Calculated properties

compound, space group, functional, result
monoclinic MgSiP2 (magnesium silicon phosphide), Cm, HSE06, volume of the unit cell (Z = 4) 334.2 Å³; volume per atom 20.89 Å³
GeBiSb3Te7, P3m1, rev-vdW-DF2, conventional cell volume 384.8 Å³; number of formula units Z 1
FeTc2O8, C2/m, r2SCAN+rVV10, unit cell volume 312.0 Å³; number of atoms in the cell 22
orthorhombic ThVO3, Pnma, r2SCAN+U, cell volume V 253.0 Å³; number of atoms in the cell 20; volume per atom 12.65 Å³
monoclinic MgNiGe2O6, C2/c, r²SCAN, cell volume V 431.2 Å³; number of atoms in the cell 40; volume per atom 10.78 Å³
monoclinic BaSrPtI, P21/m, HSEsol, unit-cell volume (8 atoms) 272.7 Å³
Na9RhSi6O18, R3c, r2SCAN+rVV10, unit cell volume (hexagonal axes) 2322 Å³; number of formula units Z 6
tetragonal NaBiTi2O6 (sodium bismuth titanate), P4mm, HSE06, unit-cell volume 128.7 Å³; number of atoms in the cell 10
beta-ZrSi, Cmcm, optPBE-vdW, conventional cell volume 143.3 Å³; number of formula units Z 4; volume per atom 17.91 Å³
La2Pt2Al, Immm, HISS, unit cell volume 230.6 Å³; number of atoms in the cell 10
Cd4HgSTe4, Imm2, Stillinger-Weber (force field), cell volume (20 atoms) 637.7 Å³
rhombohedral DyNi4B4, R-3m, GGA-PBE, "volume of the unit cell (hexagonal axes, Z = 6) 538.9 Å³; volume per atom 9.980 Å³"